Computed values

## TaV$_{2}$Sb (P4$_{2}$/mmc)
r²SCAN results
D(E$_{F}$) with spin-orbit interaction: 0.34 per eV per atom

## Au$_{8}$Zn$_{3}$ (C2/m)
r²SCAN results
D(E$_{F}$) with spin-orbit interaction: 0.24 per eV per atom